## InHf3N2 (P6_3/mmc), wavelength: 633, thickness: 10
r²SCAN results
b* color value (+ yellow, − blue): 9
chroma √(a*² + b*²): 9
solar-weighted absorptance of a planar surface: 42 %
daylight transmittance at a film thickness of 10 nm: 21 %
bandwidth of hyperbolic dispersion: 0.00 eV
absolute reflectance anisotropy between polarizations at 633 nm: 3 points

## MnHg2In4Sn2 (P2/m), wavelength: 633, thickness: 10
r²SCAN results
b* color value (+ yellow, − blue): 2
chroma √(a*² + b*²): 2
solar-weighted absorptance of a planar surface: 23 %
daylight transmittance at a film thickness of 10 nm: 18 %
bandwidth of hyperbolic dispersion: 0.00 eV
absolute reflectance anisotropy between polarizations at 633 nm: 4 points